Simulation summary

Compound	Symmetry	Method	Result
HfZr3Cu2	P4/mmm	DFT-r2SCAN	V_zz(Hf) 1.98 ×10²¹ V/m²; Hf quadrupolar asymmetry parameter η_Q 0.00; magnitude of C_Q(Hf) 161 MHz; highest nuclear quadrupole resonance frequency of hafnium 34.5 MHz; V_zz(Cu) -1.19 ×10²¹ V/m²; Cu quadrupolar asymmetry parameter η_Q 0.00
MgAl4O7	C2/c	DFT-r2SCAN	C11 220 GPa; C12 84.1 GPa; C13 90.5 GPa; C22 235 GPa; C23 118 GPa; C33 230 GPa